When Ge₂IrMo₂Ni in P4̄m2 is calculated with PBEsol+DMFT, the electronic specific-heat coefficient γ is 22.944 mJ/(mol K²).
We ran r²SCAN, harmonic on Y6UO12 in R-3 and found that its r2SCAN phonon entropy Sph(298 K) is 391 J/(mol K), its ω_max(Γ) (r2SCAN, no LO-TO splitting) is 729 cm^-1, its most negative vibrational frequency with the r2SCAN meta-GGA (0 if all frequencies are real) is 0 cm^-1, its softest optical mode frequency at the Γ point (r2SCAN, negative for an unstable mode) is 115 cm^-1, its average phonon frequency (r2SCAN) is 322 cm^-1 and its zero-point energy (r2SCAN) is 59.8 meV per atom.
We ran r2SCAN meta-GGA on Pd₂Pt₅Rh₅ in C2/m and found that its ΔE_hull is 33 meV per atom, its cohesive energy (E_coh) is 5.31 eV/atom, its density of states at the Fermi energy is 1.38 per eV per atom, its bare Sommerfeld coefficient is 39.0 mJ/(mol K²), its D_calc is 16.06 g/cm^3 and its formation energy E_f calculated with spin–orbit coupling (SOC) is -0.001 eV/atom.
We ran PET-OMAD-S (machine-learned potential) on InLuN₂ in I4₁/amd and found that its standard entropy at 298.15 K is 96.48 J/(mol K).
When C₂NbZr in P6̄m2 (at 5 GPa) is calculated with PBEsol+DMFT, the electronic specific-heat coefficient γ is 5.104 mJ/(mol K²).
We ran r2SCAN meta-GGA on KH2PO2 in C2/c and found that its vibrational entropy S_vib at T = 50 K is 16.8 J/(mol K), its vibrational entropy S_vib at T = 100 K is 48.6 J/(mol K), its vibrational entropy S_vib at T = 200 K is 94.8 J/(mol K), its vibrational entropy S_vib at T = 298 K is 127.2 J/(mol K), its vibrational entropy S_vib at T = 600 K is 197.4 J/(mol K) and its vibrational entropy S_vib at T = 1000 K is 260.4 J/(mol K).
When Rh₄YZn₈ in I4/mmm is calculated with r2SCAN meta-GGA, the ΔE_hull is 31 meV per atom, the cohesive energy (E_coh) is 3.36 eV/atom, the density of states at the Fermi energy is 0.32 per eV per atom, the bare Sommerfeld coefficient is 9.8 mJ/(mol K²) and the D_calc is 8.54 g/cm^3.
When Mg5Pt4In in P4/mmm is calculated with r2SCAN meta-GGA, the ΔE_hull is 37 meV per atom, the cohesive energy (E_coh) is 4.13 eV/atom, the density of states at the Fermi energy is 0.22 per eV per atom, the bare Sommerfeld coefficient is 5.2 mJ/(mol K²), the D_calc is 10.07 g/cm^3 and the formation energy E_f calculated with spin–orbit coupling (SOC) is -0.736 eV/atom.
When AlCoCuNi(110) surface in F4̄3m (6.0 Å film) is calculated with PBEsol+DMFT, the electronic specific-heat coefficient γ is 30.040 mJ/(mol K²).
When Co₄Cr₂RhV in I4/mmm is calculated with PBEsol+DMFT, the electronic specific-heat coefficient γ is 35.240 mJ/(mol K²).
When In₅La₄Y in P4/mmm is calculated with r2SCAN meta-GGA, the ΔE_hull is 19 meV per atom, the cohesive energy (E_coh) is 3.82 eV/atom, the density of states at the Fermi energy is 0.43 per eV per atom, the bare Sommerfeld coefficient is 10.2 mJ/(mol K²) and the D_calc is 6.74 g/cm^3.
When Mg16MoAl12 in R3m is calculated with r2SCAN meta-GGA, the ΔE_hull is 77 meV per atom, the cohesive energy (E_coh) is 2.61 eV/atom, the density of states at the Fermi energy is 0.35 per eV per atom, the bare Sommerfeld coefficient is 24.1 mJ/(mol K²) and the D_calc is 2.41 g/cm^3.
We ran PBEsol+DMFT on CsO₄Rb₂Rh in I4̄m2 (-3% uniaxial strain along [001], other dimensions held) and found that its electronic specific-heat coefficient γ is 17.624 mJ/(mol K²).
When Ca₂Pd₆Si in R3̄m is calculated with r2SCAN meta-GGA, the ΔE_hull is 0.0 meV per atom, the cohesive energy (E_coh) is 4.49 eV/atom, the density of states at the Fermi energy is 0.20 per eV per atom, the bare Sommerfeld coefficient is 4.32 mJ/(mol K²) and the D_calc is 7.89 g/cm^3.
We ran r²SCAN, quasi-harmonic to first order, at constant pressure, with the electrons' part, if any on GeHfO₄ in I4₁/a and found that its constant-pressure heat capacity Cp at 300 K computed with the r2SCAN functional is 108.0 J/(mol K).
When Al₂BaCa₂Ga₂ in R3̄m is calculated with r2SCAN meta-GGA, the ΔE_hull is 66 meV per atom, the cohesive energy (E_coh) is 3.11 eV/atom, the density of states at the Fermi energy is 0.47 per eV per atom, the bare Sommerfeld coefficient is 7.77 mJ/(mol K²) and the D_calc is 3.58 g/cm^3.
When Ni₂₀P₆Zn₃ in Fm3̄m is calculated with r2SCAN meta-GGA, the ΔE_hull is 21 meV per atom, the cohesive energy (E_coh) is 4.46 eV/atom, the density of states at the Fermi energy is 0.29 per eV per atom, the bare Sommerfeld coefficient is 19.4 mJ/(mol K²) and the D_calc is 7.92 g/cm^3.
When Cu10Sb3 is calculated with r2SCAN meta-GGA, the relative formation volume is -11.74 %, the energy of formation ΔEf is 108.0 kJ/mol, the formation energy relative to competing phases is 108.0 kJ/mol, the elastic modulus (E) is 92.300 GPa, the B is 114.3 GPa and the modulus of rigidity is 33.8 GPa.
We ran PBEsol+DMFT on Cu4SSeTe2 in P3m1 (+2% biaxial strain in the (10-10) plane) and found that its electronic specific-heat coefficient γ is 12.688 mJ/(mol K²).
When CdPt₃ in Cmmm is calculated with r2SCAN meta-GGA, the constant-volume heat capacity at 50 K is 44.4 J/(mol K), the constant-volume heat capacity at 100 K is 78.0 J/(mol K), the constant-volume heat capacity at 200 K is 93.6 J/(mol K), the constant-volume heat capacity at 298 K is 96.8 J/(mol K), the constant-volume heat capacity at 600 K is 99.2 J/(mol K) and the constant-volume heat capacity at 1000 K is 99.6 J/(mol K).
We ran r2SCAN meta-GGA on AlCTi₂ in R3̄m and found that its dimensionless electron–phonon coupling (EPC) strength λ is 0.19, its percentage of the electron-phonon coupling constant λ from the three lowest branches is 38 %, its superconducting Tc is 0.00 K, its superconducting Tc from anisotropic theory is 0.00 K, its electronic heat capacity coefficient renormalised by electron-phonon coupling is 3.4 mJ/(K² mol of formula units) and its electronic density of states N(EF) for both spin directions is 0.30 per eV per atom. When AlCTi2 (MAX phase, P63/mmc) is measured, the Sommerfeld coefficient is 4.6 mJ/(mol K²) (low-temperature heat capacity).
We ran r2SCAN meta-GGA on F₆PdSn in P3̄1c and found that its vibrational entropy S_vib at T = 50 K is 19.2 J/(mol K), its vibrational entropy S_vib at T = 100 K is 61.6 J/(mol K), its vibrational entropy S_vib at T = 200 K is 141.6 J/(mol K), its vibrational entropy S_vib at T = 298 K is 203.2 J/(mol K), its vibrational entropy S_vib at T = 600 K is 330.4 J/(mol K) and its vibrational entropy S_vib at T = 1000 K is 428.8 J/(mol K).
When Pd₈SbTe₂(100) surface in C2/m (7.1 Å film) is calculated with PBEsol+DMFT, the electronic specific-heat coefficient γ is 6.62 mJ/(mol K²).
When CaNi₆Sn₆ in Immm is calculated with r2SCAN meta-GGA, the ΔE_hull is 73 meV per atom, the cohesive energy (E_coh) is 4.05 eV/atom, the density of states at the Fermi energy is 0.59 per eV per atom, the bare Sommerfeld coefficient is 18.1 mJ/(mol K²), the D_calc is 8.53 g/cm^3 and the formation energy E_f calculated with spin–orbit coupling (SOC) is -0.232 eV/atom.
We ran r2SCAN meta-GGA on gamma-Li₃PS₄ and found that its constant-volume heat capacity at 50 K is 32.0 J/(mol K), its constant-volume heat capacity at 100 K is 76.0 J/(mol K), its constant-volume heat capacity at 200 K is 138.4 J/(mol K), its constant-volume heat capacity at 298 K is 165.6 J/(mol K), its constant-volume heat capacity at 600 K is 189.6 J/(mol K) and its constant-volume heat capacity at 1000 K is 196.0 J/(mol K).
When SnTaTi₂ in P4₂/mmc (+2% biaxial strain in the (001) plane) is calculated with PBEsol+DMFT, the electronic specific-heat coefficient γ is 24.260 mJ/(mol K²).
We ran r²SCAN+U on AlCrF6 in R-3 and found that its vibrational entropy S_vib at T = 50 K is 4.8 J/(mol K), its vibrational entropy S_vib at T = 100 K is 28.0 J/(mol K), its vibrational entropy S_vib at T = 200 K is 88.0 J/(mol K), its vibrational entropy S_vib at T = 298 K is 142.4 J/(mol K), its vibrational entropy S_vib at T = 600 K is 262.4 J/(mol K) and its vibrational entropy S_vib at T = 1000 K is 360.0 J/(mol K).
We ran r2SCAN meta-GGA on Al₄CaZn₃ in P4/mmm and found that its ΔE_hull is 20 meV per atom, its cohesive energy (E_coh) is 2.81 eV/atom, its density of states at the Fermi energy is 0.27 per eV per atom, its bare Sommerfeld coefficient is 5.12 mJ/(mol K²) and its D_calc is 3.88 g/cm^3.
When Co₁₂CrSn₃ in P4/mmm is calculated with PBEsol+DMFT, the electronic specific-heat coefficient γ is 147.12 mJ/(mol K²).
When In₅Zn in Cmmm is calculated with r2SCAN meta-GGA, the cohesive energy (E_coh) is 2.18 eV/atom, the density of states at the Fermi energy is 0.42 per eV per atom, the bare Sommerfeld coefficient is 5.94 mJ/(mol K²) and the D_calc is 7.18 g/cm^3.
When Ba₆SSe₃Te₂ in C2/m is calculated with r²SCAN+rVV10, the constant-volume heat capacity at 50 K is 167 J/(mol K), the constant-volume heat capacity at 100 K is 252 J/(mol K), the constant-volume heat capacity at 200 K is 287 J/(mol K), the constant-volume heat capacity at 298 K is 293 J/(mol K), the constant-volume heat capacity at 600 K is 298 J/(mol K) and the constant-volume heat capacity at 1000 K is 299 J/(mol K).
We ran r2SCAN meta-GGA on Au₂Pd₃Sc in Cmmm and found that its ΔE_hull is 0.0 meV per atom, its cohesive energy (E_coh) is 4.51 eV/atom, its density of states at the Fermi energy is 0.31 per eV per atom, its bare Sommerfeld coefficient is 4.38 mJ/(mol K²), its D_calc is 12.88 g/cm^3 and its formation energy E_f calculated with spin–orbit coupling (SOC) is -0.651 eV/atom.